CdCu2SiTe2S2 in C2 was studied in r2SCAN, where its vibrational free energy (50 K) equals 32 meV/atom, its vibrational free energy (100 K) equals 27 meV/atom, its vibrational free energy (200 K) equals 5 meV/atom, its vibrational free energy (298 K) equals -27 meV/atom, its vibrational free energy (600 K) equals -167 meV/atom and its vibrational free energy (1000 K) equals -412 meV/atom.
Within r2SCAN, Sn4S2Se5Te in P3m1 is found to have a density of states within about 0.4 eV of the Fermi level of 0.149 states/eV per atom.
IrCo3Ti2 in R-3m (+3.38% [11-20]/[0001] shear strain) was studied in r2SCAN, where its calculated band gap equals 0.00 eV.
Within optB88-vdW, Sc4Sb2AsTe in Cmmm (with the lattice vectors of Sc4Bi2AsTe) is found to have a density of states within about 0.2 eV of the Fermi level of 0.372 states/eV per atom.
Within r2SCAN+rVV10 with HSE06 band edges, the Ca3BiN (110)/BaB2Se6 (001) heterojunction is found to have a valence offset (film less substrate) of 1.47 eV and a conduction offset (film less substrate) of -0.411 eV.
Within r2SCAN, Y13La3O24 in C2 is found to have an elastic constant (C44) of 69.1 GPa, an elastic constant (C55) of 49.9 GPa, an elastic constant (C66) of 63.4 GPa, an elastic constant (C15) of 0.9 GPa, an elastic constant (C25) of 0.4 GPa and an elastic constant (C35) of 0.8 GPa.
Co5TmP3 in Pnma was studied in r2SCAN, where its volume equals 11.9 Å³/atom.
NpCsGeI6 in C2 was studied in r2SCAN+rVV10, where its sizes of spin moments (with spin-orbit coupling, Np) equals 3.71 μB and its net spin moment (with spin-orbit coupling) equals 3.88 μB per formula unit.
The (101) face of Fe2BaSe4 in I4/m (d_slab = 12.9 Å) was studied in PBEsol (remark: not the ground state; doubtful), where its work function equals 4.78 eV.
Within r2SCAN, the (100) face of NiY2Si in P21/m (nonmagnetic calculation) is found to have a surface energy of 0.88 J/m2.
Within r2SCAN, potassium cyanamide in C2/m is found to have an electron Frohlich coupling of 3.70, an electron polaron binding of 148 meV, an electron polaron mass of 1.6 m_e, a hole Frohlich coupling of 9.75 and a mean longitudinal polar phonon of 38 meV.
Within r2SCAN, Zn2RhLa5 in Pbam is found to have a width of hyperbolic range of 0.00 eV and a mean interband ε2 from 800 to 2500 nm of 45.
Rb5Te3 in I4/m was studied in r2SCAN+rVV10, where its volume equals 41.7 Å³/atom.
Within r2SCAN+rVV10, Sn0.65Ga0.35O1.82 glass (remark: a learned potential made the glass; this method failed its lab check; its conductivities tend to be low) is found to have a Allen-Feldman thermal conductivity (600 K) of 0.962 W/(m K).
Within HSE06, Sn2GeSi in P21/m is found to have a shortest distance between two atoms other than H of 2.404 Å.
VAgP2O7 in P21/c was studied in r2SCAN+U, where its mean Bader basin volume (Ag) equals 19.5 Å³, its mean Bader basin volume (V) equals 7.9 Å³, its mean Bader basin volume (P) equals 2.8 Å³ and its mean Bader basin volume (O) equals 14.1 Å³.
NpMn2Na3S6 in C2/m was studied in r2SCAN, where its calculated band gap equals 0.00 eV.
CuIn3P2Te2 in P-4m2 was studied in r2SCAN + spin-orbit coupling (remark: The undoped crystal's own electrons and holes change the coefficient by 10 μV/K or more up to 10¹⁹ per cm³ at 600 K and up to 10¹⁹ at 900 K, and the second set's often at heavier doping and lower temperature too. Those values, of which some even have their sign reversed, hang on the gap, and on giving electrons and holes the same relaxation time. r2SCAN usually makes a gap too narrow. HSE06 gives these bands a gap of 0.66 eV), where its undoped conductivity over relaxation time (a, 300 K) equals 0.012 ×10¹⁸ per Ω m s, its undoped conductivity over relaxation time (a, 600 K) equals 0.28 ×10¹⁸ per Ω m s, its undoped conductivity over relaxation time (a, 900 K) equals 1.0 ×10¹⁸ per Ω m s, its undoped conductivity over relaxation time (c, 300 K) equals 0.0091 ×10¹⁸ per Ω m s, its undoped conductivity over relaxation time (c, 600 K) equals 0.23 ×10¹⁸ per Ω m s and its undoped conductivity over relaxation time (c, 900 K) equals 0.85 ×10¹⁸ per Ω m s.
Within r2SCAN, Mg4AuZn in I422 is found to have a states at Fermi level with spin-orbit coupling of 0.31 per eV per atom.
SrLaFeMoO6 in P21/m was studied in r2SCAN+U, where its formation energy equals -2.72 eV/atom.
Within GW (G0W0@r2SCAN), GaCdSbSe in R3m is found to have a calculated band gap of 1.05 eV.
Within r2SCAN, GaAuLa in C2/m is found to have a quadrupole coupling size (Ga) of 24.6 MHz and a highest NQR line (Ga) of 12.4 MHz.
Au3Sn4 in C2/m was studied in r2SCAN, where its elastic constant (C44) equals 16.1 GPa, its elastic constant (C55) equals 15.2 GPa, its elastic constant (C66) equals 13.7 GPa, its elastic constant (C15) equals 3.5 GPa, its elastic constant (C25) equals -2.7 GPa and its elastic constant (C35) equals 0.8 GPa.
Sc2Ag3 in I4/mmm (at 2.5 GPa) was studied in PBEsol, where its lowest optical phonon at the zone centre (negative if imaginary) equals 96.86 cm⁻¹.